formula & symmetry & theory & ε2^inter(3 eV) & ε2^inter(5 eV) \\
\hline
PdIrRh4 & P4/mmm, tetragonal & DFT-r2SCAN & 14 & 4.0 \\